AgCdHgAlTe4 (I-4) by PET-MAD-S 1.6+D3(BJ) (machine-learned potential) => volume of the conventional unit cell 517.8 Å³, number of formula units Z 2
Cs2RbAg2Br7 (I4/mmm) by r2SCAN+rVV10 => volume of the conventional unit cell (24 atoms) 802.6 Å³
SrYAuTe3 (P21/m) by r2SCAN+rVV10 => volume of the conventional unit cell (Z = 2) 370.1 Å³, volume per atom 30.84 Å³
In5Al3As8 (Cm) by DFT-PBEsol => volume of the conventional unit cell 831.9 Å³, number of atoms in the cell 32
Co3RuS8 (R-3) by DFT-r2SCAN => volume of the conventional unit cell (hexagonal axes) 516.2 Å³, number of atoms in the cell 36
In5GaN2Bi4 (C2) by r2SCAN+SOC => volume of the conventional unit cell (24 atoms) 656.8 Å³, volume per atom 27.37 Å³
RuNiSi4 (R-3m) by SCAN => volume of the conventional unit cell (hexagonal axes) 248.3 Å³, number of formula units Z 3, volume per atom 13.79 Å³
HgSe (Cmcm) by DFT (LDA) => volume of the conventional unit cell (8 atoms) 188.2 Å³
Ca3Cd (Pm-3m) by DFT-HSE06 => volume of the conventional unit cell (4 atoms) 141.3 Å³, volume per atom 35.32 Å³
Aurivillius-phase SrBi2Ta2O9 (Cmc21) by DFT-r2SCAN => volume of the conventional unit cell (Z = 4) 776.2 Å³, volume per atom 13.86 Å³
Mg2Al2CdS6 (C2/m) by DFT-PBEsol => volume of the conventional unit cell 401.4 Å³, number of formula units Z 2
LaPtCd2 (Cmcm) by r2SCAN+rVV10 => volume of the conventional unit cell 366.9 Å³, number of formula units Z 4
La4Ti26N39 (P1) by DFT-r2SCAN => volume of the conventional unit cell 857.7 Å³, number of formula units Z 1, volume per atom 12.43 Å³
Y2Au2SiGe (Cm) by DFT (LDA) => volume of the conventional unit cell 467.8 Å³, number of atoms in the cell 24
Fr4CdP2 (R-3m) by DFT-PBEsol => volume of the conventional unit cell (hexagonal axes, Z = 3) 946.0 Å³
kesterite copper zinc germanium selenide by DFT-HSE06 => volume of the conventional unit cell 354.2 Å³, number of atoms in the cell 16